Computed values

When MgBa2AsP (Cmc2_1) is calculated with HSE06 with spin-orbit coupling where it matters, averaged at 300 K, over all directions, the HSE06 mean hole effective mass mh* is 0.75 m₀.

We ran HSE06 with spin-orbit coupling where it matters, averaged at 300 K, over all directions on Mg2TeSe (P-4m2) and found that its HSE06 mean hole effective mass mh* is 0.74 m₀.

We ran HSE06 with spin-orbit coupling where it matters, averaged at 300 K on ThLi2As2 (P-3m1) and found that its HSE06 mean hole effective mass mh* is 0.48 m₀.